Calculated properties

formula & symmetry & theory & result \\
\hline
GeO7Sc2Si & Cm & rigid-ion Morse (force field) & cell volume V 266.9 Å³; number of formula units Z 2; volume per atom 12.13 Å³ \\
AuZr3 & P4/mmm & OFR2 & unit cell volume 84.38 Å³; number of atoms in the cell 4 \\
1T-NbSe2 & P-3m1 & GFN1-xTB (tight binding) & volume of the unit cell 51.83 Å³; number of formula units Z 1 \\
Ta3Hg & Pm-3n & DFT-PBEsol & unit cell volume (Z = 2) 143.9 Å³; volume per atom 17.98 Å³ \\